DFT results

Task: estimate the r2SCAN+rVV10 result for Na3GaSe3 [P21/c].
Answer: energy above hull 0.0 meV/atom, cohesive energy 3.22 eV/atom and density 3.59 g/cm³

Q: What does r²SCAN give for the Al2Ni(331) surface [Fm-3m, no. 225] (no spin)?
A: The work function is 4.45 eV.

Q: What does r²SCAN give for PdIrBaGe2 [I-4m2, no. 119]?
A: The quadrupole coupling size (Pd) is 68.4 MHz, the highest NQR line (Pd) is 20.5 MHz, the field gradient Vzz (Ge) is 3.55 ×10²¹ V/m², the field gradient's asymmetry (Ge) is 0.75, the quadrupole coupling size (Ge) is 16.8 MHz and the highest NQR line (Ge) is 2.68 MHz.

Q: What does r2SCAN shifted to the HSE06 gap+SOC give for PbS2 [Pnnm, no. 58]?
A: The refractive index at long wavelengths is 3.12, the electronic permittivity is 9.71, the refractive index at 589 nm is 3.05, the birefringence at long wavelengths is 0.719, the birefringence at 589 nm is 0.689 and the onset of direct absorption at 1 per μm is 1.21 eV.

Task: estimate the r²SCAN result for Al4Cu2Pd [I4/mmm, no. 139].
Answer: nearest neighbours (Cu–Al) 2.56 Å and nearest neighbours (Pd–Al) 2.56 Å

Task: estimate the HSE06 result for Lu4P3Sb [Cmmm, no. 65].
Answer: volume 22.9 Å³ per atom

Q: What does PBEsol give for ScK2SbTeS3 [Pm, no. 6]?
A: The computed band gap is 1.30 eV.

Task: estimate the r²SCAN result for NiMgLi8 [P4/nmm, no. 129].
Answer: volume 19.1 Å³ per atom

Task: estimate the r²SCAN result for Mo13CaP9 [P-6m2, no. 187].
Answer: nearest neighbours (Mo–P) 2.35 Å and nearest neighbours (Ca–P) 2.89 Å

Q: What does r2SCAN+SOC give for p-type carriers in Zn7MgO8 [Cm, no. 8]?
A: The Seebeck coefficient at 900 K (doping 1e+18 per cm³) is 809 μV/K, the Seebeck coefficient at 900 K (doping 1e+19 per cm³) is 611 μV/K, the Seebeck coefficient at 900 K (doping 1e+20 per cm³) is 414 μV/K and the Seebeck coefficient at 900 K (doping 1e+21 per cm³) is 223 μV/K.

Task: estimate the r²SCAN result for the (110) surface of C15 GdFe2 [Fd-3m] (ending in half a plane of Fe over GdFe).
Answer: outer atoms move out from slab middle (Fe) -0.24 Å

Task: estimate the r²SCAN result for Hf2MgO5 [Cmcm, no. 63] (at 600 K).
Answer: median free path (heat carriers) 42 nm, median speed (heat carriers) 2.9 km/s and median lifetime (heat carriers) 12 ps

Task: estimate the r²SCAN result for Ga3PdMg4 [Pmm2, no. 25].
Answer: reflectance (450 nm) 69 %, reflectance (550 nm) 71 %, reflectance (633 nm) 75 % and reflectance (650 nm) 75 %

Task: estimate the r²SCAN result for Y3Pd5 [P-62m].
Answer: reflectance (450 nm) 49 %, reflectance (550 nm) 49 %, reflectance (633 nm) 50 % and reflectance (650 nm) 50 %

Task: estimate the r2SCAN+rVV10 shifted to the HSE06 gap result for C22H10O4 [P-1, no. 2].
Answer: refractive index at 589 nm (at 35° from b) 1.58, refractive index at 589 nm (at 44° from c) 2.33 and refractive index at 589 nm (at 46° from c) 2.39

Task: estimate the r²SCAN result for Y6Rh2S [P21/c].
Answer: site moments (Rh) 0.05 μB

Task: estimate the r2SCAN+rVV10 result for La2Br5 [P21/m, no. 11].
Answer: rms displacement at 298 K (La, a) 0.117 Å, rms displacement at 298 K (La, b) 0.096 Å, rms displacement at 298 K (La, c) 0.110 Å, rms displacement at 298 K (Br, a) 0.120 Å, rms displacement at 298 K (Br, b) 0.122 Å and rms displacement at 298 K (Br, c) 0.123 Å

Task: estimate the HSE06 result for the Ca4SiN4(10-1) surface [P21/c, no. 14] (terminated by Ca over Ca and 2 N, from the bulk band edges).
Answer: surface electron affinity 0.55 eV

Q: What does r²SCAN give for PtNi2FeN [P4/mmm, no. 123]?
A: The states at the Fermi level per eV per atom of its element (Fe 3d) is 0.48, the states at the Fermi level per eV per atom of its element (Ni 3d) is 0.69, the states at the Fermi level per eV per atom of its element (Pt 5d) is 0.33 and the states at the Fermi level per eV per atom of its element (N 2p) is 0.19.

Q: What does r²SCAN give for Zn2CuSc [F-43m, no. 216]?
A: The shear modulus is 42.9 GPa, the Young's modulus is 113 GPa, the Poisson ratio is 0.32, the density is 6.65 g/cm³, the hydrostatic bulk modulus is 103 GPa and the universal anisotropy index is 1.5.

Task: estimate the r2SCAN shifted to the HSE06 gap result for TiRbCsO3 [C2/c, no. 15].
Answer: refractive index at 589 nm (along a) 1.79, refractive index at 589 nm (perpendicular to the ab plane) 1.89 and refractive index at 589 nm (along b) 1.89

Task: estimate the r²SCAN result for AuCu2Y4Sb8 [I-42m, no. 121].
Answer: mean interband ε2 from 800 to 2500 nm 19

Task: estimate the r²SCAN result for PrMgGa [P-62m].
Answer: states at the Fermi level 0.12 per eV per atom

Q: What does HSE06 give for Br substituting for Te (next to 3 Ge and 2 La) in LaAgGeTe3 [P21/m] (1 in 12)?
A: The computed widest gap near the Fermi level is 1.288 eV and the computed gap between filled and empty levels is 0.000 eV.